Computed values

Crystal & Space group & Functional & Remark & Magnetic moment [μB/formula unit] \\
\hline
La4Zr3O12 (lanthanum zirconium oxide) & P1 & PBE & - & 0.00 \\
HfCo4Zn & F-43m & r2SCAN & doubtful & 5.63 \\
intermetallic RePt4 & I4/m & r2SCAN & - & 0.00 \\
intermetallic Sr8ZnGa2 & C2/m & r2SCAN & - & 0.38 \\
MgSiPoTe4 & I-4 & r²SCAN+rVV10 & - & 0.00 \\
Ga16Zn7CaGe8N32 & I-42m & r²SCANh & - & 0.00 \\
intermetallic Ti2Ir & I4/mmm & PBE & - & 0.00 \\
AlN (aluminum nitride) & R-3c & r2SCAN & - & 0.00 \\
intermetallic Eu2Pd3 & Immm & HSE06 & another spin order may be lower & 14.20 \\
murdochite-type MnMg6O8 & - & B3LYP & other calculations of this phase find no net moment & 3.0 \\
Cu3IrO5 (copper iridium oxide) & P2_1 & r2SCAN & - & 0.00 \\
intermetallic Pt10NiPd & C2/m & HSE06 & - & 0.01 \\
RbMoO3 (rubidium molybdenum oxide) & Pm-3m & r2SCAN & the magnetic order is undecided & 0.13 \\
NbCo4NTe4 & I4/m & r2SCAN & - & 0.00 \\
BePd2S3 (beryllium palladium sulfide) & I-4m2 & r2SCAN & - & 0.00 \\
EuCd2P2 (europium cadmium phosphide) & P-3m1 & rev-vdW-DF2 & - & 6.99 \\
Eu2RuRhSi2 & P-4m2 & PBE & - & 14.48 \\
U3O8 (uranium oxide) & Cmmm & MS1 & other calculations of this phase find no net moment & 2.00 \\
VMgO2S & P4/mmm & PBE & another spin order may be lower & 0.99 \\
CaUF6 (calcium uranium fluoride) & P2_1/m & r²SCAN+U & the magnetic order is undecided & 0.00 \\
CrTe2I & C2/m & r²SCAN+rVV10 & - & 0.00 \\
intermetallic Co3Ni3In2 & Fmmm & PBEsol & another spin order may be lower & 4.84 \\
CoNiMgCuSe4 & I-4 & r²SCAN+rVV10 & - & 0.03 \\
K3FeO4 (potassium iron oxide) & I4/mmm & HSE06 & another spin order may be lower & 5.00 \\
Sr2Rh2Si & C2/c & r2SCAN & - & 0.00 \\
Ba4OTe3 & P4/nmm & r2SCAN & - & 0.00 \\
LiNO2 & Imm2 & HSE06 & - & 0.00 \\
Rh2InAs (rhodium indium arsenide) & P2_1/c & r2SCAN & - & 0.00 \\
Zn2GeON2 & P6_3mc & r2SCAN & - & 0.00 \\
Ag3PSe4 & Pmn2_1 & r²SCAN+rVV10 & - & 0.00 \\
Y3NiSb3 & P-3m1 & r2SCAN & - & 0.00 \\
Pd6Sn2As (palladium tin arsenide) & P-62m & r2SCAN & - & 0.00 \\